Computed values

Compound & Space group & Theory & ΔH$_f$ [eV atom⁻¹] \\
\hline
PuVO3 & P21/c & r2SCAN+U & -3.09 \\
ordered Zn$_{0.5}$Cd$_{0.5}$InGaSe$_2$Te$_2$ & #5 & r²SCAN & -0.60 \\